{"compound": "MgGa₂HfO₆", "space_group": "R3", "system": "+2.4% axial strain in the [11-20] direction", "method": "r2SCAN", "E(ε) − E(0) [meV/atom]": 4.409, "stress along the uniaxial loading direction (positive for tension) [GPa]": 5.673}
{"compound": "AgCuPS₄", "space_group": "I-4", "system": "+1.5% biaxial (001) strain at constant perpendicular cell length", "method": "PBEsol", "E(ε) − E(0) [meV/atom]": 2.387, "avg. in-plane stress (+ = tension) [GPa]": 1.343}